First-principles data

Task: estimate the r²SCAN+rVV10 result for monoclinic ScTaO$_{4}$ (110) covered by hexagonal AlN (10-10), coincidence cell 2.
Answer: work of interfacial separation 2.36 J/m², d$_{min}$ (film–substrate) 1.78 Å and interface dipole barrier -0.128 eV